{"formula": "Cu8Al intermetallic", "sg": "C2/m, no. 12", "xc": "PET-OMat-S (machine-learned potential)", "remark": "without LO-TO splitting", "top optical phonon [cm⁻¹]": 284}
{"formula": "Hf6Ge", "sg": "C2/m", "xc": "r2SCAN", "remark": "the magnetic order is undecided", "largest atomic moment [μB]": 0.14, "magnetisation [T]": 0.01, "size of the spin polarisation at Fermi level [%]": 0.00}
{"formula": "rubidium bismuth telluride RbBi5Te8", "sg": "C2/m, no. 12", "case": "vacant Te site (Va_Te), 4i Wyckoff site with reduced coordinates (0.07, 0, 0.67)", "xc": "r2SCAN+rVV10 with HSE06 band edges", "remark": "further charges may be stable", "zero phonon line (electron capture at charge +1) [eV]": 0.60, "relaxation energy (electron capture at charge +1) [eV]": 0.27, "mean phonon energy (electron capture at charge +1) [meV]": 11, "lower bound on the Huang Rhys factor (electron capture at charge +1)": 26.0, "classical barrier to nonradiative capture (electron capture at charge +1) [eV]": 0.10, "emission peak if radiative (electron capture at charge +1) [eV]": 0.32}
{"formula": "CeB2O4Br", "sg": "P-1", "xc": "r2SCAN+U", "site moments (Ce) [μB]": 0.95}
{"formula": "La(111)/LaScO3(001) interface", "xc": "r2SCAN+rVV10", "spacing [Å]": 1.69}
{"formula": "Ni2SeTe2(010)", "sg": "P-1, no. 2", "case": "10.6 Å thin film", "xc": "BLYP", "work function [eV]": 4.55}
{"formula": "LiB2C2", "sg": "Pnnm, no. 58", "xc": "r2SCAN", "bulk modulus [GPa]": 111}
{"formula": "Ba4SnAt4", "sg": "C2/m, no. 12", "xc": "r2SCAN+rVV10", "nearest neighbours (Ba–Sn) [Å]": 3.35, "nearest neighbours (Ba–At) [Å]": 3.60}